Simulation summary

With SevenNet-l3i5 (machine-learned potential), we obtain for the Sc-Cu-Al compound Sc$_{2}$CuAl (space group #225) a unit cell volume (Z = 4) of 299.6 Å³.
With LDA, we obtain for the Fe-Ni compound FeNi$_{7}$ (space group #225) a unit cell volume (32 atoms) of 324.7 Å³.